Computed values

r2SCAN meta-GGA predicts that CrNi6Sn (space group P4/mmm) has a Fermi-level DOS including spin-orbit effects of 0.81 per eV per atom. r2SCAN meta-GGA gives Cu2AuIn4 (space group R-3m) a Fermi-level DOS including spin-orbit effects of 0.34 per eV per atom. r2SCAN meta-GGA predicts that HfNbAl (space group Imma) has a Fermi-level DOS including spin-orbit effects of 0.89 per eV per atom and a binding energy per atom relative to free atoms (SOC included) of 5.63 eV per atom. r2SCAN meta-GGA predicts that AgAuSn6 (space group R-3) has a Fermi-level DOS including spin-orbit effects of 0.43 per eV per atom. r2SCAN meta-GGA predicts that Li2PtSb (space group F-43m) has a Fermi-level DOS including spin-orbit effects of 0.29 per eV per atom. r2SCAN meta-GGA predicts that CrNi12Pt3 (space group P4/mmm) has a Fermi-level DOS including spin-orbit effects of 1.02 per eV per atom and a binding energy per atom relative to free atoms (SOC included) of 4.65 eV per atom. r2SCAN meta-GGA gives Zr2IrSi (space group P21/m) a Fermi-level DOS including spin-orbit effects of 0.79 per eV per atom and a binding energy per atom relative to free atoms (SOC included) of 6.50 eV per atom. r2SCAN meta-GGA predicts that Y2AlSn2 (space group P4/mbm) has a Fermi-level DOS including spin-orbit effects of 0.52 per eV per atom. r2SCAN meta-GGA predicts that Fe2Ir (space group C2/m) has a Fermi-level DOS including spin-orbit effects of 0.55 per eV per atom and a binding energy per atom relative to free atoms (SOC included) of 5.31 eV per atom. r2SCAN+rVV10 predicts that Y7AuSe5 (space group Cmcm) has a Fermi-level DOS including spin-orbit effects of 0.53 per eV per atom. r2SCAN+rVV10 predicts that RbPu2Br5 (space group I4/mcm) has a Fermi-level DOS including spin-orbit effects of 0.88 per eV per atom. r2SCAN meta-GGA predicts that Mn4SbSe8 (space group R-3m) has a Fermi-level DOS including spin-orbit effects of 0.28 per eV per atom. r2SCAN+rVV10 gives Ba3In4Bi2 (space group C2/m) a Fermi-level DOS including spin-orbit effects of 0.22 per eV per atom. r2SCAN meta-GGA gives BaMgSn (space group P4/nmm) a Fermi-level DOS including spin-orbit effects of 0.07 per eV per atom. r2SCAN meta-GGA gives Hf4BN3 (space group Pm-3m) a Fermi-level DOS including spin-orbit effects of 0.26 per eV per atom and a binding energy per atom relative to free atoms (SOC included) of 7.24 eV per atom. r2SCAN+rVV10 predicts that K4Pu3ZrSe8 (space group R-3m) has a Fermi-level DOS including spin-orbit effects of 0.85 per eV per atom. r2SCAN meta-GGA gives Ca5Ag2Sb (space group I4/mcm) a Fermi-level DOS including spin-orbit effects of 0.49 per eV per atom. r2SCAN meta-GGA predicts that Zr2Rh5Sb (space group Pbam) has a Fermi-level DOS including spin-orbit effects of 0.05 per eV per atom. r2SCAN meta-GGA predicts that Sc5Ru6Sn (space group Cmmm) has a Fermi-level DOS including spin-orbit effects of 0.75 per eV per atom. r2SCAN meta-GGA gives RuPt2 (space group Immm) a Fermi-level DOS including spin-orbit effects of 1.20 per eV per atom and a binding energy per atom relative to free atoms (SOC included) of 5.44 eV per atom. r2SCAN meta-GGA gives Ti2VAu (space group Ama2) a Fermi-level DOS including spin-orbit effects of 0.63 per eV per atom. r2SCAN meta-GGA gives Sr6Au5As (space group Immm) a Fermi-level DOS including spin-orbit effects of 0.46 per eV per atom. r2SCAN meta-GGA predicts that RhPdPt2 (space group R-3m) has a Fermi-level DOS including spin-orbit effects of 1.22 per eV per atom. r2SCAN meta-GGA gives Mg3HfRh4 (space group P4/mmm) a Fermi-level DOS including spin-orbit effects of 0.36 per eV per atom and a binding energy per atom relative to free atoms (SOC included) of 4.76 eV per atom. r2SCAN meta-GGA gives Pt6Cu2B (space group Fm-3m) a Fermi-level DOS including spin-orbit effects of 0.75 per eV per atom and a binding energy per atom relative to free atoms (SOC included) of 5.11 eV per atom. r2SCAN meta-GGA predicts that WCoPt (space group Imm2) has a Fermi-level DOS including spin-orbit effects of 0.56 per eV per atom and a binding energy per atom relative to free atoms (SOC included) of 5.86 eV per atom. r2SCAN meta-GGA gives Fe2Rh5Pt5 (space group C2/m) a Fermi-level DOS including spin-orbit effects of 0.90 per eV per atom and a binding energy per atom relative to free atoms (SOC included) of 5.26 eV per atom. r2SCAN+rVV10 gives La4AsTe7 (space group P-4m2) a Fermi-level DOS including spin-orbit effects of 0.15 per eV per atom. r2SCAN meta-GGA gives Sc2Ni2Sn3 (space group Cmcm) a Fermi-level DOS including spin-orbit effects of 0.51 per eV per atom. r2SCAN+rVV10 predicts that Ag5SiTe6 (space group C2/m) has a Fermi-level DOS including spin-orbit effects of 0.45 per eV per atom. r2SCAN meta-GGA gives Ta4Nb4Ru (space group I4/mmm) a Fermi-level DOS including spin-orbit effects of 1.01 per eV per atom and a binding energy per atom relative to free atoms (SOC included) of 7.01 eV per atom. r2SCAN meta-GGA gives Ba2SrPt7B2 (space group R-3m) a Fermi-level DOS including spin-orbit effects of 0.19 per eV per atom.